Computed values

* BeZn$_2$Ge$_3$As$_6$ (space group C2, No. 5): SevenNet-0 (machine-learned potential) lowest optical-branch frequency at the BZ center (negative for an imaginary mode) 60.81 cm-1
* Zn4S3Se (space group P-4m2), at 4 GPa: CHGNet 0.3.0 (machine-learned potential) lowest optical-branch frequency at the BZ center (negative for an imaginary mode) 57.48 cm-1
* MgWRh2 (space group P4/mmm), +1.5% biaxial strain in the (100) plane: PET-OMAD-S (machine-learned potential) lowest optical-branch frequency at the BZ center (negative for an imaginary mode) 130.4 cm-1
* 3R-silver aluminate, [0001]–[11-20] shear strain: +4.5%: DFT (PBEsol) lowest optical-branch frequency at the BZ center (negative for an imaginary mode) 98.56 cm-1, ⟨ε$_∞$⟩ 6.005, isotropically averaged refractive index n(λ → ∞) 2.451
* Ir$_2$Hg$_5$ (space group C2/m, No. 12): DFT (PBEsol) lowest optical-branch frequency at the BZ center (negative for an imaginary mode) 40.69 cm-1
* Ag2HgGeTe4 (space group I-42m), +0.5% biaxial strain in the (100) plane: PET-OMat-S+D3(BJ) (machine-learned potential) lowest optical-branch frequency at the BZ center (negative for an imaginary mode) 15.72 cm-1
* CoAg$_6$ (space group R-3m, No. 166): EAM (force field) lowest optical-branch frequency at the BZ center (negative for an imaginary mode) 60.89 cm-1
* Ba$_5$Bi$_2$OS (space group P4/mmm, No. 123): r2SCAN meta-GGA lowest optical-branch frequency at the BZ center (negative for an imaginary mode) -72.19 cm-1
* HfGa$_{12}$ (space group Fm-3m, No. 225): PET-OMAD-S (machine-learned potential) lowest optical-branch frequency at the BZ center (negative for an imaginary mode) -85.48 cm-1
* Rb$_2$NbSeCl$_5$ (space group I4mm, No. 107), at 6 GPa: r²SCAN+D3(BJ) lowest optical-branch frequency at the BZ center (negative for an imaginary mode) 51.70 cm-1, ⟨ε$_∞$⟩ 4.420, isotropically averaged refractive index n(λ → ∞) 2.102
* Ti$_2$WNi (space group Fm-3m, No. 225), +1.5% strain along the [001] axis, no transverse cell relaxation: DFT (PBEsol) lowest optical-branch frequency at the BZ center (negative for an imaginary mode) 180.8 cm-1
* Be$_2$Zn$_2$TeSe$_3$ (space group Pm, No. 6), (100) plane strained biaxially by +2%, remaining dimensions unchanged: r2SCAN meta-GGA lowest optical-branch frequency at the BZ center (negative for an imaginary mode) 57.12 cm-1, ⟨ε$_∞$⟩ 6.312, isotropically averaged refractive index n(λ → ∞) 2.512
* HfTiTaPd (space group P4mm): SevenNet-0 (machine-learned potential) (remark: doubtful: it relaxed to a cell whose proportions differ from the given one's by over 8%) lowest optical-branch frequency at the BZ center (negative for an imaginary mode) 79.13 cm-1
* half-Heusler YNiBi, biaxially strained by +1% in the (001) plane: r2SCAN meta-GGA lowest optical-branch frequency at the BZ center (negative for an imaginary mode) 141.2 cm-1
* wurtzite zinc telluride, biaxially strained by +1% in the (11-20) plane: PBEsol+D3(BJ) lowest optical-branch frequency at the BZ center (negative for an imaginary mode) 32.07 cm-1
* NbNi5 (space group Cmmm): r2SCAN meta-GGA lowest optical-branch frequency at the BZ center (negative for an imaginary mode) 160.9 cm-1
* MgCdZn3Se5 (space group Imm2): r2SCAN meta-GGA lowest optical-branch frequency at the BZ center (negative for an imaginary mode) 39.37 cm-1, average lattice thermal conductivity at 300 K 7.106 W/m-K, mean κ$_{lat}$ of the monoisotopic crystal at T = 300 K 7.381 W/m-K
* BaLi2AgZn (space group I4mm): DFT (PBEsol) lowest optical-branch frequency at the BZ center (negative for an imaginary mode) 80.73 cm-1
* Ge$_2$Sn$_4$Se$_5$Te (space group P3m1, No. 156): SevenNet-l3i5 (machine-learned potential) lowest optical-branch frequency at the BZ center (negative for an imaginary mode) 24.23 cm-1
* CaCdF$_4$ (space group I4$_1$/amd, No. 141), cell parameters taken from CaZnF$_4$: r2SCAN meta-GGA lowest optical-branch frequency at the BZ center (negative for an imaginary mode) 118.2 cm-1, ⟨ε$_∞$⟩ 2.423, isotropically averaged refractive index n(λ → ∞) 1.557, birefringence (n$_e$ − n$_o$) 0.019
* ordered Mg$_{0.25}$Cd$_{0.75}$S (space group P-43m, No. 215), biaxially strained by -1.6% in the (001) plane: PET-OMat-S (machine-learned potential) lowest optical-branch frequency at the BZ center (negative for an imaginary mode) 52.93 cm-1
* Mo$_4$S$_2$Se$_5$Te (space group P3m1, No. 156): GFN1-xTB (tight binding) (remark: doubtful: it relaxed to a cell whose proportions differ from the given one's by over 8%) lowest optical-branch frequency at the BZ center (negative for an imaginary mode) 12.07 cm-1
* Rh$_4$PtAl$_5$ (space group P4/mmm, No. 123): PET-MAD-S 1.6 (machine-learned potential) lowest optical-branch frequency at the BZ center (negative for an imaginary mode) 64.91 cm-1
* MgRhCu2 (space group I4/mmm): HSE06 hybrid DFT lowest optical-branch frequency at the BZ center (negative for an imaginary mode) 155.2 cm-1